Crystal, Symmetry, System, Functional, Remark, Result
TlPdY, "P-62m, #189", -, r²SCAN, -, V_zz at the Y nucleus 2.28 ×10²¹ V/m²; asymmetry parameter of the electric field gradient at Y 0.19; V_zz at the Tl nucleus -18.9 ×10²¹ V/m²; asymmetry parameter of the electric field gradient at Tl 0.33
Rh3Fe, "I4/mmm, #139", -, r²SCAN, the magnetic order is undecided, magnetization M 0.00 μB/atom
GaIn6N7, "R3, #146", uniaxial [1-100] strain of +2.4%, GGA-PBEsol, -, energy difference ΔE with respect to the unstrained lattice 3.969 meV per atom; uniaxial tensile stress (negative in compression) 3.672 GPa
MoW, "Cmmm, #65", -, GGA-PBEsol, -, v_t (polycrystal) 3.066 km/s; θ_D from the mean sound velocity 408.4 K